Boltzmann equation in r2SCAN+rVV10 run on orthorhombic Na2MgTe2 (Ibam, orthorhombic) finished: r2SCAN BTE mode-averaged phonon linewidth normalized by frequency at 300 K = 12.05 %
Boltzmann equation in r2SCAN run on scheelite rubidium perrhenate finished: r2SCAN BTE mode-averaged phonon linewidth normalized by frequency at 300 K = 10.98 %